Simulation summary

According to HSE06 with spin–orbit coupling, electrons in BaSn(BO3)2 [R-3] has a Seebeck coefficient at 600 K (doping 1e+18 per cm³) of -548 μV/K, a Seebeck coefficient at 600 K (doping 1e+19 per cm³) of -352 μV/K, a Seebeck coefficient at 600 K (doping 1e+20 per cm³) of -172 μV/K and a Seebeck coefficient at 600 K (doping 1e+21 per cm³) of -57 μV/K.
According to r²SCAN+U, triclinic Mg2MoO6W [P1] has a nearest neighbours (W–O) of 1.89 Å, a nearest neighbours (Mg–O) of 1.99 Å and a nearest neighbours (Mo–O) of 2.10 Å.
According to hybrid DFT (HSE06), the As self-interstitial in triclinic As4Cu6S9 [P1] has a transition level above valence band (0/-1) of 0.04 eV and a transition level below conduction band (0/-1) of 1.07 eV.
According to r²SCAN+U, monoclinic HLiMnO5S [P21/c] has an energy above hull of 0.0 meV/atom and a density of 3.04 g/cm³.
According to DFT (r2SCAN), Y2Pt3AgSn4 [P-4m2] has a field gradient Vzz (Y) of 3.34 ×10²¹ V/m², a field gradient's asymmetry (Y) of 0.13 and a field gradient's asymmetry (Ag) of 0.00.
At the DFT (r2SCAN) level, orthorhombic CaGe2Ni [Immm] shows a colour CIELAB (L*) of 74, a colour CIELAB (a*) of 3, a colour CIELAB (b*) of 5 and a colour CIELAB (C*) of 5.
According to hybrid DFT (HSE06), tetragonal EuHI [P4/nmm] has a computed layer band gap of 2.70 eV.
According to DFT (r2SCAN), cubic CoMgRuV [F-43m] has a net moment of 0.00 μB/atom.
According to r²SCAN+rVV10, tetragonal Ca3BN3(110) on monoclinic Y2SiO5(11-1) has a work of separation of 1.33 J/m², a shortest distance across of 2.19 Å and an interface dipole of 0.03 eV.
According to DFT (r2SCAN), Ge5S3Se2 [C2/m] has a mean distance from the Ge site to its 6 nearest neighbours of 2.747 Å.
According to DFT (r2SCAN), monoclinic MoTa3W [C2/m] has a colour CIELAB (L*) of 79, a colour CIELAB (a*) of 0.00, a colour CIELAB (b*) of 3 and a colour CIELAB (C*) of 3.
According to r²SCAN+rVV10, monoclinic Ba6SSe3Te2 [C2/m] (T = 300 K) has a cubic forces at classical thermal displacements percent of harmonic of 19, a four phonon percent of heat carrying phonons scattering of 10 and a tunnelling percent of conductivity of 6.
At the r²SCAN+rVV10 level, monoclinic BiCl6Lu [C2] shows an energy of formation of -1.91 eV/atom.
According to DFT (r2SCAN), orthorhombic B2FeMn3 [Fmm2] (under biaxial strain of +2% in the (001) plane, other dimensions fixed) has a lowest optical phonon at the zone centre (negative if imaginary) of 234.7 cm⁻¹.
According to PBEsol+D3(BJ), cubic Li2O [Fm-3m] (under uniaxial strain of +4.5% in the [001] direction) has an energy relative to the unstrained cell of 10.20 meV/atom and a uniaxial stress, positive in tension of 9.172 GPa.
At the r²SCAN+rVV10 level, α-Pt2Si(112) on rhombohedral Bi2Se3(0001) (remark: this method failed a lab check: work of separation) shows a work of separation of 0.631 J/m².